Simulation summary

Formula & Symmetry & Case & Method & Remark & Result & experiment \\
\hline
AgZn$_2$GaO$_4$ & I$\bar{4}$2m & (101) facet, outermost layer a half-occupied layer of Ag, subsurface O & DFT (r2SCAN) & - & outer atoms move out from slab middle (Ag) -0.34 Å & - \\
LiTl$_3$Cr$_2$Cl$_9$ & P$\bar{3}$m1 & - & r2SCAN+U shifted to the HSE06 gap & - & calculated onset above band gap 0.02 eV; onset of direct absorption at 10 per μm 0.72 eV; direct absorption at 589 nm 1.7 per μm; efficiency of an ideal solar cell 0.5 μm thick by direct absorption 16.2 % & - \\
BaIn2Bi & Cmcm & - & r2SCAN+rVV10 & - & resistivity times mean free path along worst axis 31.9 ×10⁻¹⁶ Ω m² & - \\
Al5As3Sb2 & R3m & - & MACE-MPA-0 (machine-learned potential) & without LO-TO splitting & top optical phonon 343 cm-1 & - \\
Ta$_4$NbC$_4$ & I4/m & - & DFT (r2SCAN) & - & bulk modulus 282 GPa & - \\
SrSn$_2$Bi$_2$ & P2$_1$/m & - & r2SCAN+rVV10 & - & states at the Fermi level 0.36 per eV per atom & - \\
Hf$_3$Po$_2$ & I4/mmm & - & r2SCAN+rVV10 & - & states at the Fermi level 0.58 per eV per atom & - \\
Sr2Sn & Pnma & self-trapped electron & DFT (r2SCAN) & no self-trapped carrier was found & trapping energy 0.00 eV & - \\
Sr2AuN & R-3m & (11-20) surface, 5.7 Å film & r2SCAN+SOC & doubtful: it includes the strain energy of another functional's geometry & surface energy 0.84 J/m2 & - \\
ordered Mg$_{2.5}$Zn$_{0.5}$Au & Pbam & - & DFT (r2SCAN) & - & colour CIELAB (L*) 92; colour CIELAB (a*) 1; colour CIELAB (b*) 1; colour CIELAB (C*) 1 & - \\
Ni (nickel) & - & - & DFT (r2SCAN) & - & bulk modulus 220 GPa & bulk modulus = 190 GPa (adiabatic) \\
V$_5$PtC$_2$ & Immm & - & DFT (PBEsol) & - & volume 11.2 Å³/atom & - \\
Cs$_3$SeO$_4$F & I4/mcm & - & DFT (PBEsol) & - & bulk modulus 26 GPa & - \\
rutile niobium dioxide & - & at 2.5 GPa & rev-vdW-DF2 & - & lowest optical phonon at the zone centre (negative if imaginary) 77.60 cm⁻¹ & - \\
GaCrTe$_3$ & Pnma & - & r2SCAN+rVV10 shifted to the HSE06 gap & - & refractive index at long wavelengths 3.31; electronic permittivity 11.0; refractive index at 589 nm 3.72; birefringence at long wavelengths 0.113; birefringence at 589 nm 0.204; onset of direct absorption at 1 per μm 1.06 eV & - \\
FeTaSe2 & P21/c & - & r2SCAN+rVV10 & - & net moment 0.00 μB/atom & - \\